Computed values

GaIn4N2Sb3 (space group R3m) / PBEsol / conventional cell volume (hexagonal axes, Z = 3): 743.9 Å³
Sn3SiGe4 (space group P-43m) / PET-MAD-S 1.6 (machine-learned potential) / cell volume: 214.8 Å³ / number of formula units Z: 1
ZnCo6Ti5 (space group Immm) / r2SCAN / volume of the conventional unit cell (24 atoms): 311.0 Å³
Al4Zr16C13S7 (space group P3m1) / r2SCAN / unit-cell volume: 589.6 Å³ / number of formula units Z: 1
CrHfN (space group P4/nmm) / PET-OMAD-S (machine-learned potential) / volume of the unit cell: 69.71 Å³ / number of formula units Z: 2
shandite Sn2Rh3S2 / PW91 / conventional cell volume (hexagonal axes, 21 atoms): 388.5 Å³ / volume per atom: 18.50 Å³
C8H24Ga2N2 (space group P21/c) / HSE06+D3 / unit-cell volume (72 atoms): 641.7 Å³ / volume per atom: 8.912 Å³
KNaAg2Se2 (space group P-3m1) / PBEsol+D3 / unit-cell volume (6 atoms): 137.5 Å³ / volume per atom: 22.92 Å³
TiGeO4 (space group Cmmm) / PBEsol / conventional cell volume (12 atoms): 118.6 Å³
Al2TeSe (space group P3m1) / PET-OMAD-S+D3(BJ) (machine-learned potential) / unit cell volume (8 atoms): 207.6 Å³
HgNaAs (space group Pbcm) / r²SCAN+rVV10 / conventional cell volume: 308.3 Å³ / number of atoms in the cell: 12
bismuth nickelate (space group R3c) / MACE-MPA-0 (machine-learned potential) (remark: doubtful: it relaxed to a cell whose proportions differ from the given one's by over 8%) / cell volume (hexagonal axes, Z = 6): 380.9 Å³